{"formula": "TaCo", "sg": "#221", "case": "on the lattice of VCo", "xc": "PBEsol+DMFT", "Sommerfeld parameter γ [mJ/(mol K²)]": 8.880}
{"formula": "NiMnTe", "sg": "#216", "xc": "r2SCAN", "E above hull [meV per atom]": 80, "E_coh [eV per atom]": 3.71, "density of states at the Fermi energy [per eV per atom]": 0.03, "γ_band [mJ/(mol K²)]": 0.24, "density [g/cm³]": 7.45, "spin-orbit-corrected formation energy per atom [eV per atom]": -0.316}